formula; space group; theory; states at the Fermi level per eV per atom of its element (Ca 3d); states at the Fermi level per eV per atom of its element (Re 5d); states at the Fermi level per eV per atom of its element (H 1s)
orthorhombic KCaReH₉; Pnma, orthorhombic; r2SCAN; 0.46; 0.55; 0.037